Computed values

DFT (r2SCAN) predicts that Ba6CuAg [P-31c] has a phonon-limited resistivity at 300 K of 165.4 μΩ cm.

r2SCAN on a learned potential's paths predicts that Cs vacancy diffusion in Cs2Ru(NO)Cl5·2H2O [P21/c] (ion charge: 1, path: the easiest) has a migration barrier of 0.51 eV.

r2SCAN+rVV10 gives Zn2Sb2S5 [C2/c] a formation energy of -0.55 eV per atom.

DFT-PBEsol gives ordered ZnS0.5Se0.5 [I-42d] a volume of 20.7 Å³ per atom.

DFT (r2SCAN) predicts that Cs2Hg2F7 [P-1] has a site moments (Hg) of 0.17 μB.

DFT (r2SCAN) predicts that Ta2Co3Si [P63/mmc] has a reflectance (450 nm) of 58 %, a reflectance (550 nm) of 53 %, a reflectance (633 nm) of 53 % and a reflectance (650 nm) of 53 %.

r2SCAN+rVV10 with HSE06 band edges predicts that a substitutional Cu impurity at the Mg site in NiAs-type MgTe (remark: further charges may be stable) has a transition level above valence band (0/-1) of 0.69 eV and a transition level below conduction band (0/-1) of 0.82 eV.

DFT (r2SCAN) gives Dy2B4O9 [P-1] an elastic constant (C44) of 105 GPa, an elastic constant (C55) of 90.4 GPa, an elastic constant (C66) of 97.1 GPa, an elastic constant (C14) of -28.2 GPa, an elastic constant (C15) of -21.1 GPa and an elastic constant (C16) of 14.6 GPa.